Simulation summary

Q: What does r²SCAN+rVV10 give for Fe2ScSbS5 (P21)?
A: The cell volume is 364.9 Å³ and the number of formula units Z is 2.

Task: estimate the PET-OMat-S (machine-learned potential) result for Ge3SeTe2 (C2/c).
Answer: volume of the unit cell (Z = 4) 615.4 Å³

Q: What does GGA-PBE give for Sm2Fe3As4 (Ibam, No. 72)?
A: The conventional cell volume is 631.8 Å³, the number of atoms in the cell is 36 and the volume per atom is 17.55 Å³.

Task: estimate the PBE0 result for SrHf(BO3)2 (R3, No. 146).
Answer: unit cell volume (hexagonal axes, Z = 9) 1102 Å³ and volume per atom 12.25 Å³